Simulation summary

* Ca2LaSi6 (P6/mmm): DFT (r2SCAN) occupation n_5d per La atom 2.5, DOS-weighted average of E − E$_{F}$ over occupied La 5d states -2.57 eV, occupation n_4f per La atom 0.2, DOS-weighted average of E − E$_{F}$ over occupied La 4f states -1.41 eV, occupation n_3p per Si atom 3.1, DOS-weighted average of E − E$_{F}$ over occupied Si 3p states -3.97 eV
* Na2SnGeBr6 (R3): r2SCAN+rVV10 E(VB) − E(VB−1) 0.99 eV